compound  symmetry  theory  result
MgZrPd₆  No. 123  r2SCAN meta-GGA  Zr quadrupolar coupling magnitude 11.3 MHz; highest nuclear quadrupole resonance frequency of zirconium 3.39 MHz
monolayer GeS on an AuIn₂ (111) electrode  -  r²SCAN+rVV10  rigid work of separation 0.563 J/m²; out-of-plane spacing between the 2D layer and the electrode 2.63 Å; contact work function 4.22 eV; vacuum level shift on adding the 2D layer -0.0715 eV
AgC6N5H4  P-1  r²SCAN+rVV10  bulk elastic modulus 21 GPa
CaIn6Bi2  C2/m  r²SCAN+rVV10  intensity reflection coefficient at 450 nm 73 %; intensity reflection coefficient at 550 nm 74 %; intensity reflection coefficient at 633 nm 74 %; intensity reflection coefficient at 650 nm 74 %